RhSbSe4 (C2/m), at 600 K by r2SCAN+rVV10 → frequency ω at which the normalized cumulative κ_L of 100 nm grains reaches 50% 68 cm^-1, frequency ω at which the normalized cumulative κ_L of 100 nm grains reaches 90% 120 cm^-1
UCa2K3O6 (C2/m, monoclinic), 600 K by r2SCAN+U → frequency ω at which the normalized cumulative κ_L of 100 nm grains reaches 50% 71 cm^-1, frequency ω at which the normalized cumulative κ_L of 100 nm grains reaches 90% 408 cm^-1
BaSeS3 (Pnma, orthorhombic), 600 K by r2SCAN+rVV10 → frequency ω at which the normalized cumulative κ_L of 100 nm grains reaches 50% 39 cm^-1, frequency ω at which the normalized cumulative κ_L of 100 nm grains reaches 90% 123 cm^-1
lithium silicofluoride (Li2SiF6) (P321, trigonal), 300 K by r2SCAN → frequency ω at which the normalized cumulative κ_L of 100 nm grains reaches 50% 73 cm^-1, frequency ω at which the normalized cumulative κ_L of 100 nm grains reaches 90% 130 cm^-1